1. B2 YZn [Pm-3m, no. 221]: PBE cell volume 45.81 Å³, number of atoms in the cell 2, volume per atom 22.90 Å³
2. Na2PdH2 [I4/mmm]: r2SCAN unit-cell volume 139.0 Å³, number of formula units Z 2, volume per atom 13.90 Å³
3. orthorhombic Sc2TaNbO8 [Cmmm, no. 65]: MACE-MPA-0 (machine-learned potential) volume of the conventional unit cell 293.6 Å³, number of formula units Z 2, volume per atom 12.23 Å³
4. VP [Fm-3m]: r2SCAN+rVV10 volume of the conventional unit cell 116.1 Å³, number of atoms in the cell 8, volume per atom 14.51 Å³
5. monoclinic BaMg2As2 [C2/m, no. 12]: WC cell volume V 267.8 Å³, number of formula units Z 2
6. PtPd3Ge2Si2 [Amm2]: PBE cell volume (Z = 2) 246.6 Å³, volume per atom 15.41 Å³
7. monoclinic Bi3CuO6 [P2/c, no. 13]: r2SCAN+U unit-cell volume (20 atoms) 305.2 Å³
8. monoclinic HgZn7Se4S4 [Pm, no. 6]: PBE unit-cell volume 362.6 Å³, number of atoms in the cell 16, volume per atom 22.66 Å³
9. rhombohedral RbLaS2 [R-3m, no. 166]: optB88-vdW conventional cell volume (hexagonal axes) 369.4 Å³, number of formula units Z 3
10. orthorhombic MnRhZrO5 [Pbam, no. 55]: r2SCAN+U volume of the conventional unit cell (32 atoms) 344.0 Å³
11. monoclinic Li3Co2TaO6 [C2/m, no. 12]: MACE-MPA-0 (machine-learned potential) cell volume (Z = 2) 240.4 Å³
12. orthorhombic YPdZn [Cmcm, no. 63]: r2SCAN unit cell volume 232.8 Å³, number of formula units Z 4
13. Sr2Pd6AlSi [C2/m]: r2SCAN volume of the conventional unit cell 409.8 Å³, number of atoms in the cell 20
14. rhombohedral LiBiO3 [R-3, no. 148]: r2SCAN+rVV10 conventional cell volume (hexagonal axes) 365.7 Å³, number of atoms in the cell 30
15. willemite-II Si3N4: PBEsol unit cell volume (Z = 4) 269.2 Å³, volume per atom 9.614 Å³
16. monoclinic Cu2ZrTeSeS [C2/m, no. 12]: r2SCAN unit cell volume 509.3 Å³, number of atoms in the cell 24
17. NbCo3 [Fmmm]: MACE-MPA-0 (machine-learned potential) conventional cell volume 198.9 Å³, number of formula units Z 4, volume per atom 12.43 Å³
18. orthorhombic Ga3PN2 [Cmc21, no. 36]: PET-MAD-S 1.6 (machine-learned potential) unit cell volume (24 atoms) 332.2 Å³
19. rhombohedral CdGaPSe [R3m, no. 160]: WC cell volume (hexagonal axes, 12 atoms) 288.3 Å³
20. tetragonal WCrO6 [P4/mmm, no. 123]: PBE unit cell volume (8 atoms) 103.3 Å³
21. orthorhombic Ta3Nb2Si2C3 [Imm2, no. 44]: optB88-vdW unit cell volume (20 atoms) 271.7 Å³
22. trigonal In2Ga3AlN6 [P3m1, no. 156]: r2SCAN+rVV10 cell volume (Z = 1) 149.8 Å³
23. tetragonal Nb4SiCN2 [I4/mmm, no. 139]: r2SCAN volume of the conventional unit cell 198.4 Å³, number of atoms in the cell 16
24. monoclinic CdHgZnTe3 [Cm, no. 8]: r2SCAN unit cell volume (Z = 2) 395.3 Å³